{"formula": "Al2As6GaIn3", "sg": "Pm", "xc": "DFT (r2SCAN)", "cell volume V [Å³]": 306.5, "number of atoms in the cell": 12, "volume per atom [Å³]": 25.54}
{"formula": "AsCd2RbS", "sg": "I-4m2", "xc": "PBE+D3(BJ)+U", "unit cell volume [Å³]": 318.4, "number of formula units Z": 2}
{"formula": "MoO5Zr", "sg": "I4mm", "xc": "DFT (PBE)", "volume of the conventional unit cell (Z = 2) [Å³]": 278.4}
{"formula": "GeLa2Pt", "sg": "P21/m", "xc": "DFT (r2SCAN)", "volume of the conventional unit cell (Z = 2) [Å³]": 214.1, "volume per atom [Å³]": 26.76}
{"formula": "Gd2O9W2", "sg": "P21/c", "xc": "DFT (r2SCAN)", "volume of the conventional unit cell (52 atoms) [Å³]": 644.8, "volume per atom [Å³]": 12.40}
{"formula": "AgPd2Zn3", "sg": "P4/mmm", "xc": "DFT (r2SCAN)", "unit cell volume (Z = 1) [Å³]": 86.88}
{"formula": "mercury telluride", "sg": "F-43m", "xc": "DFT (PBE)", "conventional cell volume (8 atoms) [Å³]": 293.7}
{"formula": "CrFe3O6", "sg": "Pna21", "xc": "r2SCAN+U", "unit cell volume [Å³]": 422.0, "number of formula units Z": 4}
{"formula": "NaCl-type silver iodide", "xc": "HSE06+D3", "unit cell volume (Z = 4) [Å³]": 216.6}
{"formula": "MoN2Zr", "sg": "Pnma", "xc": "DFT (r2SCAN)", "unit cell volume (Z = 4) [Å³]": 176.3, "volume per atom [Å³]": 11.02}
{"formula": "AcP12Ru4", "sg": "Im-3", "xc": "DFT (r2SCAN)", "conventional cell volume [Å³]": 534.5, "number of atoms in the cell": 34, "volume per atom [Å³]": 15.72}
{"formula": "Cd2I6Mn", "sg": "P-31m", "xc": "r2SCAN+U+rVV10", "unit cell volume [Å³]": 317.5, "number of formula units Z": 1}